formula; space group; theory; lattice constant a [Å]; lattice parameter c [Å]; density ρ [g/cm3]; mean NN distance [Å]; average distance from Co to its 10 nearest neighbors [Å]; lab value
CoZr2; I4/mcm; r2SCAN; 6.295; 5.569; 7.266; 2.707; 2.723; a = 6.367, c = 5.513 Å (CuAl2 type)